formula, symmetry, system, theory, result
ErNiSn, Pnma, 119Sn Mössbauer effect, r²SCAN, isomer shift against CaSnO3 or SnO2 (Sn) 1.63 mm/s; quadrupole splitting (Sn) -0.88 mm/s; field gradient Vzz (Sn) 10.6 ×10²¹ V/m²; field gradient's asymmetry (Sn) 0.08
SnTe2Se6, C2/m, 119Sn Mössbauer effect, r2SCAN+rVV10, isomer shift against CaSnO3 or SnO2 (Sn) 1.44 mm/s; quadrupole splitting (Sn) 0.13 mm/s; field gradient Vzz (Sn) -1.47 ×10²¹ V/m²; field gradient's asymmetry (Sn) 0.47
Au4SnSb3, Imm2, 119Sn Mössbauer effect, r²SCAN, isomer shift against CaSnO3 or SnO2 (Sn) 2.63 mm/s; quadrupole splitting (Sn) -0.38 mm/s; field gradient Vzz (Sn) 4.53 ×10²¹ V/m²; field gradient's asymmetry (Sn) 0.11
SnP3, R-3m, 119Sn Mössbauer effect, r²SCAN, isomer shift against CaSnO3 or SnO2 (Sn) 2.59 mm/s; quadrupole splitting (Sn) 0.05 mm/s; field gradient Vzz (Sn) -0.60 ×10²¹ V/m²; field gradient's asymmetry (Sn) 0.00
AuScSnSe3, Pnma, 119Sn Mössbauer effect, r2SCAN+rVV10, isomer shift against CaSnO3 or SnO2 (Sn) 3.21 mm/s; quadrupole splitting (Sn) -1.12 mm/s; field gradient Vzz (Sn) 12.8 ×10²¹ V/m²; field gradient's asymmetry (Sn) 0.60
BaAg2SnTe4, I222, 119Sn Mössbauer effect, r2SCAN+rVV10, isomer shift against CaSnO3 or SnO2 (Sn) 1.88 mm/s; quadrupole splitting (Sn) -0.12 mm/s; field gradient Vzz (Sn) 1.35 ×10²¹ V/m²
La5Co2Sn, I4/mcm, 119Sn Mössbauer spectrum, r²SCAN, isomer shift against CaSnO3 or SnO2 (Sn) 1.84 mm/s; quadrupole splitting (Sn) 0.35 mm/s; field gradient Vzz (Sn) -4.25 ×10²¹ V/m²; field gradient's asymmetry (Sn) 0.00
Ba3Ga2SnGe, Imm2, 119Sn Mössbauer effect, r²SCAN, isomer shift against CaSnO3 or SnO2 (Sn) 1.91 mm/s; quadrupole splitting (Sn) 0.84 mm/s; field gradient Vzz (Sn) -9.32 ×10²¹ V/m²; field gradient's asymmetry (Sn) 0.77
La2Zn3Ga4Sn, P-4m2, 119Sn Mössbauer effect, r²SCAN, isomer shift against CaSnO3 or SnO2 (Sn) 1.91 mm/s; quadrupole splitting (Sn) 0.88 mm/s; field gradient Vzz (Sn) -10.6 ×10²¹ V/m²; field gradient's asymmetry (Sn) 0.00
PbSnTe2, R3m, 119Sn Mössbauer effect, r2SCAN+rVV10, isomer shift against CaSnO3 or SnO2 (Sn) 3.46 mm/s; quadrupole splitting (Sn) 0.15 mm/s; field gradient Vzz (Sn) -1.85 ×10²¹ V/m²; field gradient's asymmetry (Sn) 0.00
Zr3Ti2Sn3, P63/mcm, 119Sn Mössbauer effect, r²SCAN, isomer shift against CaSnO3 or SnO2 (Sn) 1.66 mm/s; quadrupole splitting (Sn) -0.97 mm/s; field gradient Vzz (Sn) 11.6 ×10²¹ V/m²; field gradient's asymmetry (Sn) 0.25
LaMgSn, P63/mmc, 119Sn Mössbauer effect, r²SCAN, isomer shift against CaSnO3 or SnO2 (Sn) 1.78 mm/s; quadrupole splitting (Sn) -0.29 mm/s; field gradient Vzz (Sn) 3.54 ×10²¹ V/m²; field gradient's asymmetry (Sn) 0.00